Computed values

compound & space group & theory & result \\
\hline
Cl₈Hg₂K₂Pt & C2/m & r²SCAN shifted to the HSE06 gap + SOC & refractive index n along [010] at λ = 589 nm 1.87; n (λ = 589 nm, E at 17° to c) 1.88; refractive index at 589 nm in a direction 35° from the a axis 2.07 \\
InNb₂Ti₂ & C2/m & r2SCAN meta-GGA & slope of ln(magnetic moment) vs. ln(volume) 1.84 \\
orthorhombic SrSn(010)/fcc Au(111) interface, coincidence cell 2 & - & r²SCAN+rVV10 & work of interfacial separation 1.55 J/m2; shortest film–substrate distance 2.82 angstrom; interfacial contact potential -3.09 eV \\
CuPdS2 & Pmna & r2SCAN meta-GGA & 44 component of the elastic stiffness tensor in Voigt notation 52.8 GPa; 55 component of the elastic stiffness tensor in Voigt notation 5.1 GPa; 66 component of the elastic stiffness tensor in Voigt notation 3.4 GPa \\